Calculated properties

Crystal & Symmetry & Method & Result \\
\hline
B2 RuV & - & r²SCAN & unit cell volume 26.73 Å³; number of atoms in the cell 2 \\
NaS4SnTa2 & R-3m, no. 166 & optB86b-vdW & unit cell volume (hexagonal axes) 464.2 Å³; number of formula units Z 3; volume per atom 19.34 Å³ \\
NNb & P6_3mc, no. 186 & PBE & unit cell volume 52.86 Å³; number of formula units Z 2 \\
Pt3Te8 & R-3, no. 148 & r²SCAN+rVV10 & unit cell volume (hexagonal axes, Z = 3) 828.0 Å³ \\
AlLu2O6Sc & P4/mmm, no. 123 & PW91 & unit cell volume (10 atoms) 113.4 Å³; volume per atom 11.34 Å³ \\
ZrGeO4 & P-4m2 & WC & unit cell volume (6 atoms) 63.92 Å³; volume per atom 10.65 Å³ \\
GePb4S5 & I4, no. 79 & PET-MAD-S 1.6 (machine-learned potential) & unit cell volume 516.9 Å³; number of atoms in the cell 20; volume per atom 25.84 Å³ \\
MoPtSe3Te & P3m1, no. 156 & PBE+D3(BJ) & unit cell volume (Z = 2) 251.7 Å³; volume per atom 20.98 Å³ \\